First-principles data

r2SCAN+rVV10 predicts that Pm3̄m KMgF₃ (110) on Fd3̄m La₂Hf₂O₇ (110) has a W_sep of 0.734 J/m^2, a shortest interatomic distance across the interface of 2.10 Å and a potential step due to the interface dipole of 0.542 eV.

r2SCAN+rVV10 gives F-43m ZnS(110) on P4mm BaTiO3(100) a W_sep of 0.707 J/m^2, a shortest interatomic distance across the interface of 2.08 Å and a potential step due to the interface dipole of 0.627 eV.

r2SCAN+rVV10 predicts that P6₃/mmc Ti (101̄0) on P4/nmm LaSF (001) (remark: this method failed a lab check: work of separation) has a W_sep of 2.24 J/m^2.

r2SCAN+rVV10 predicts that Pt3Sn(111) on Ga2O3(010) (β-gallia structure) (remark: this method failed a lab check: a work of adhesion's change between two substrates) has a W_sep of 1.63 J/m^2, a work of adhesion (limited to the metal's work of cohesion) of 1.63 J/m^2 and a contact angle of 93 degrees.

r2SCAN+rVV10 gives Fm-3m VN(100) on Fm-3m Ag(100) a W_sep of 1.50 J/m^2, a shortest interatomic distance across the interface of 2.38 Å and a work function difference (VN minus Ag) of -0.53 eV.

r2SCAN+rVV10 predicts that I4/mcm FeSn2(100) on Fm-3m Al(111) has a W_sep of 2.65 J/m^2, a shortest interatomic distance across the interface of 2.41 Å and a work function difference (FeSn₂ minus Al) of -0.130 eV.

r2SCAN+rVV10 predicts that Pnma PtSi (011) on C2/c Ta₂O₅ (100) (remark: this method failed a lab check: work of separation) has a W_sep of 1.06 J/m^2.

r2SCAN+rVV10 predicts that P3̄m1 SnSe₂ (0001) on Ibam Ba₂ZnSb₂ (110) has a W_sep of 0.76 J/m^2, a shortest interatomic distance across the interface of 2.62 Å and a potential step due to the interface dipole of 2.95 eV.

r2SCAN+rVV10 gives Fm3̄m CaF₂ (111) on F4̄3m BP (111)B a W_sep of 0.22 J/m^2, a shortest interatomic distance across the interface of 2.40 Å and a potential step due to the interface dipole of -0.44 eV.

r2SCAN+rVV10 gives Ima2 Ca₂Al₂O₅ (010) on R3̄c Al₂O₃ (011̄2) a W_sep of 1.97 J/m^2, a shortest interatomic distance across the interface of 1.77 Å and a potential step due to the interface dipole of -0.789 eV.

r2SCAN+rVV10 gives P42/mnm TiO2(100) on P213 FeSi(100) a W_sep of 1.38 J/m^2, a shortest interatomic distance across the interface of 1.74 Å and a potential step due to the interface dipole of 0.657 eV.

r2SCAN+rVV10 predicts that I4/mcm Mo₅Si₃ (110) on Fm3̄m Cu (111), fit 2 has a W_sep of 3.60 J/m^2, a shortest interatomic distance across the interface of 2.35 Å and a work function difference (Mo₅Si₃ minus Cu) of -0.362 eV.

r2SCAN+rVV10 predicts that Pm3̄m CuAu₃ (110) on Pnma NiSi (001) has a W_sep of 2.87 J/m^2, a shortest interatomic distance across the interface of 2.31 Å and a work function difference (CuAu₃ minus NiSi) of 0.150 eV.

r2SCAN+rVV10 predicts that Pm-3m HoTl(100) on Fm-3m KF(100) (remark: this method failed a lab check: work of separation) has a W_sep of 0.880 J/m^2.

r2SCAN+rVV10 predicts that Fm3̄m Pt (100) on Cmcm AgCuS (010) (remark: this method failed a lab check: work of separation) has a W_sep of 2.69 J/m^2.

r2SCAN+rVV10 gives F4̄3m CdS (110) on I4̄2d CdSnAs₂ (100), fit 2 a W_sep of 0.498 J/m^2, a shortest interatomic distance across the interface of 2.49 Å and a potential step due to the interface dipole of 0.689 eV.

r2SCAN+rVV10 predicts that C2/c Ba2ZnO3(001) on F-43m VFeSb(100) has a W_sep of 1.60 J/m^2, a shortest interatomic distance across the interface of 1.78 Å and a potential step due to the interface dipole of -1.88 eV.

r2SCAN+rVV10 predicts that Pm3̄m RuAl (100) on P6̄m2 InSe (0001) (remark: this method failed a lab check: work of separation) has a W_sep of 1.85 J/m^2.

r2SCAN+rVV10 predicts that CuZn(110) on TaN-ended Ta2N(11−21) (ε-Fe2N structure) has a W_sep of 3.07 J/m^2, a work of adhesion (limited to the metal's work of cohesion) of 3.07 J/m^2, a contact angle of 25 degrees and an interface spacing of 2.14 Å.

r2SCAN+rVV10 gives Pm3̄m PrCd (100) on I4₁/a SrMoO₄ (001) (remark: this method failed a lab check: work of separation) a W_sep of 1.72 J/m^2.

r2SCAN+rVV10 predicts that C2/m TaSb₂ (101̄) on P2₁/m Ta₂Se₃ (101̄) has a W_sep of 0.39 J/m^2, a shortest interatomic distance across the interface of 3.24 Å and a work function difference (TaSb₂ minus Ta₂Se₃) of 0.28 eV.

r2SCAN+rVV10 predicts that Pa-3 MgSe2(100) on Pm-3m SrTiO3(100) has a W_sep of 0.592 J/m^2, a shortest interatomic distance across the interface of 2.02 Å and a potential step due to the interface dipole of 0.880 eV.

r2SCAN+rVV10 gives I41/amd YSi2(101) on P-1 HfZrO4(110) [baddeleyite (110)] (remark: this method failed a lab check: work of separation) a W_sep of 1.51 J/m^2.

r2SCAN+rVV10 gives Fm3̄m YH₂ (111) on Pm3̄m ScRh₃ (111) a W_sep of 2.56 J/m^2, a shortest interatomic distance across the interface of 1.70 Å and a work function difference (YH₂ minus ScRh₃) of -1.34 eV.

r2SCAN+rVV10 predicts that I4̄2m Ag₂ZnSnS₄ (001) on P6₃mc GaN (112̄0) has a W_sep of 1.17 J/m^2, a shortest interatomic distance across the interface of 2.17 Å and a potential step due to the interface dipole of -0.78 eV.

r2SCAN+rVV10 gives R3̄m PtCoO₂ (011̄2) on F4̄3m TaRuSb (110) (remark: this method failed a lab check: work of separation) a W_sep of 3.04 J/m^2.

r2SCAN+rVV10 gives TiAl (101)/AlF₃ (101̄0) (remark: this method failed a lab check: a work of adhesion's change between two substrates) a W_sep of 1.11 J/m^2, a work of adhesion (limited to the metal's work of cohesion) of 1.11 J/m^2 and a contact angle of 117 degrees.

r2SCAN+rVV10 predicts that P-3m1 Ag2BaS2(10-11) on Pmn21 Cu2HgSiSe4(010) has a W_sep of 0.432 J/m^2, a shortest interatomic distance across the interface of 2.28 Å and a potential step due to the interface dipole of -0.498 eV.

r2SCAN+rVV10 gives Imm2 Cu₂SnTe₃ (121) on P6̄m2 WC (101̄1), fit 4 a W_sep of 2.12 J/m^2, a shortest interatomic distance across the interface of 2.64 Å and a work function difference (Cu₂SnTe₃ minus WC) of 0.665 eV.

r2SCAN+rVV10 gives P2₁/m ZrSe₃ (101) on I4̄2m Cu₂CdSiTe₄ (103) a W_sep of 0.330 J/m^2, a shortest interatomic distance across the interface of 2.30 Å and a potential step due to the interface dipole of 0.0372 eV.

r2SCAN+rVV10 predicts that Fm-3m NaF(100) on P6322 CaTa4O11(10-12) has a W_sep of 0.685 J/m^2, a shortest interatomic distance across the interface of 2.10 Å and a potential step due to the interface dipole of -1.77 eV.

r2SCAN+rVV10 predicts that Im-3m Nb(100) on R-3 CaPtF6(11-20) (remark: this method failed a lab check: work of separation) has a W_sep of 5.44 J/m^2.